ScZrFe2 intermetallic (Fm-3m) / r2SCAN meta-GGA / per-atom electron population of the occupied Sc(3d) states 1.9 / occupied Sc 3d band centre relative to EF -1.71 eV / per-atom electron population of the occupied Zr(4d) states 3.3 / occupied Zr 4d band centre relative to EF -1.85 eV / per-atom electron population of the occupied Fe(3d) states 6.9 / occupied Fe 3d band centre relative to EF -1.82 eV
palladium telluride (PdTe2) (P-3m1) / rev-vdW-DF2 / interlayer slip barrier per unit area 16.42 meV/Å^2 / energy barrier for interlayer sliding at the more resistant gap if two exist 16.42 meV/Å^2
HfMn2Pt9 intermetallic (P4/mmm) / r²SCAN + spin-orbit coupling / spin magnetization μ₀M 0.60 T
CdIn4As4S (R3m) / r²SCAN+rVV10 / nearest-neighbour bond length d(In–S) 2.51 Å / nearest-neighbour bond length d(Cd–As) 2.59 Å / nearest-neighbour bond length d(In–As) 2.61 Å
Zr6CI12 (R-3) / r²SCAN+rVV10 / C11 48.9 GPa / C12 11.7 GPa / C13 8.1 GPa / C33 37.1 GPa / C44 13.8 GPa / C14 -0.6 GPa
silver beryllium tin selenide (Ag2BeSnSe4) (I-42m), (001) facet, outermost layer half a layer of Ag, subsurface 2 Se, from the bulk band edges / r²SCAN+rVV10 / surface EA 4.61 eV
NiIrO4 (I41md) / r²SCAN+U / magnetic moment at the Ni site 1.37 μ_B / magnetic moment at the Ir site -0.15 μ_B
Nb3Pd intermetallic (Cmmm), (010) facet, slab thickness = 8.7 Å / r2SCAN meta-GGA / density of states N(E) averaged over approximately EF ± 0.2 eV 1.000 states/eV per atom
pseudo-hollandite TlCr5Se8 / r2SCAN meta-GGA / highest spin moment of any atom 3.069 μ_B
Y8Sb4AsSe3 (R-3m), 121Sb Mössbauer spectrum / r²SCAN+rVV10 / site-averaged isomer shift δIS (rel. to InSb) 1.65 mm/s
La2NbO5 (I4/m) / r2SCAN meta-GGA / electric field gradient Vzz at La 9.09 ×10²¹ V/m² / EFG asymmetry parameter η at the La site 0.18 / magnitude of the La quadrupole coupling constant 45.3 MHz / highest zero-field quadrupole resonance frequency of the La nuclei 9.67 MHz / electric field gradient Vzz at Nb 34.4 ×10²¹ V/m² / EFG asymmetry parameter η at the Nb site 0.00
Al2WO6 (P42/mnm), O 1s core level, reference: IrO2, in space group 136 / r2SCAN meta-GGA / EB measured from E_VBM 528.90 eV / chemical shift of the core level -1.10 eV / initial-state component of the XPS chemical shift -2.89 eV / relaxation contribution to the binding energy shift 1.79 eV
KIn2Sn2Br7 (Imm2) / r²SCAN+rVV10 / Bader partial charge averaged over K sites 0.89 e / Bader partial charge averaged over In sites 0.73 e / Bader partial charge averaged over Sn sites 1.13 e / Bader partial charge averaged over Br sites -0.66 e
scandium tin sulfide (Sc6Sn2S) (P-3m1) / DFT (PBEsol) / density of states N(E) averaged over approximately EF ± 0.2 eV 1.004 states/eV per atom
Rh on ZnTe(110) / r2SCAN meta-GGA / interface energy per unit area 0.92 J/m2
copper aluminum telluride (CuAlTe2) (Pm) / HSE06 + spin-orbit coupling / thermoelectric power of the undoped crystal at 900 K -100 μV K⁻¹
Ge, Sn(i) diffusion, q = +2 / RPA+ on r²SCAN's orbitals / energy barrier for migration in three dimensions 1.19 eV
CuAgSiSe3 (P21) / HSE06 hybrid DFT / mass density 5.261 g/cc / mean distance to the closest neighbouring atom 2.351 Å / cell length a 6.936 Å / lattice constant b 6.533 Å / c-axis length 6.975 Å / β (conventional cell) 119.4 degrees
Ca2Ag4ZnGa3 intermetallic (P-4m2) / r2SCAN meta-GGA / D(EF) 0.49 per eV per atom
Mg5ZnO6 (C2/m), O vacancy, site 8j at 0.25 0.17 0.25, in the growth that favours it most / r²SCAN with HSE06 band edges (remark: further charges may be stable) / E_form at the VBM (q = +2) -2.48 eV / E_form at the VBM (q = +1) 0.05 eV / E_form at the VBM (q = 0) 3.27 eV
BaGa2GeO6 (C2/c) / r2SCAN meta-GGA / m* of holes at 2° from the a-axis 1.8 m_e / hole effective mass at 2° from the normal to the ab plane 7.2 m_e / effective mass of holes in the b direction 24 m_e
strontium zinc oxide (Sr2ZnO3) (Immm) / HSE06 hybrid DFT / cell length a 3.480 Å / lattice constant b 3.975 Å / c-axis length 12.96 Å / mass density 5.346 g/cc / mean distance to the closest neighbouring atom 2.173 Å
cubic Li(111) deposited on hexagonal Hf(0001) / r²SCAN+rVV10 / ideal work of separation (W_sep) 1.93 J/m2 / smallest cross-interface atomic separation 3.00 Å / contact potential difference Φ(film) − Φ(substrate) -1.72 eV
beta-GaSe / r²SCAN+rVV10 / energy above the convex hull 0.0 meV per atom / E_coh per atom 3.54 eV per atom / mass density 5.02 g/cc; vs expt.: density 5.03 g/cm³ (hexagonal)
Sr4Ni intermetallic (Cmce) / r²SCAN+rVV10 / energy width ΔE of the hyperbolic window 0.00 eV / mean imaginary dielectric constant ε₂ due to interband transitions at wavelengths of 800 to 2500 nm 33
lithium magnesium silicide (Li2MgSi) (P-43m) / r2SCAN meta-GGA / electron effective mass m* 0.50 m_e
calcium copper magnesium oxide (CaCuMg14O16) (Pmmm), 600 K / r2SCAN meta-GGA / 3rd-order/2nd-order force ratio in percent for thermal displacements with classical statistics 18 / percent of heat-carrying phonon scattering due to four-phonon processes 9
NiTcI6 (P-31m) / r²SCAN+U+rVV10 shifted to the HSE06 gap / static refractive index n(0) 2.68 / high-frequency relative permittivity 7.20 / n at 589 nm 3.92 / optical anisotropy Δn in the long-wavelength limit 0.229 / birefringence at 589 nm 1.094 / direct-transition absorption onset at α = 1 × 10⁴ cm⁻¹ 1.85 eV
tetragonal Sr8Fe8O23 / r²SCAN+U / bulk modulus 157 GPa
radium lead oxide (Ra2PbO4) (I4/mmm) / r2SCAN meta-GGA / Bader partial charge averaged over Ra sites 1.60 e / Bader partial charge averaged over Pb sites 2.05 e / Bader partial charge averaged over O sites -1.31 e
fluorite-type PtGa2 (Fm-3m) / r2SCAN meta-GGA / phonon energy at which the cumulative resistivity at 77 K reaches 50% of its total 6.3 meV
zinc-blende BeTe, P-on-Te substitution / a hydrogen-like model (on r²SCAN's band mass) (remark: a hydrogen-like estimate) / energy of the defect's acceptor level (E_VBM = 0) 0.13 eV / energy separation between the deepest defect level and the nearest band edge 0.13 eV